B$_2$NbRu$_5$Sc$_2$ (P4/mbm)
functional: DFT (r2SCAN)
enthalpy of formation: -0.61 eV/atom

Sc2Zr4C3S3 (C2/c)
functional: DFT (r2SCAN)
occupied S 3p band center relative to the Fermi level: -4.72 eV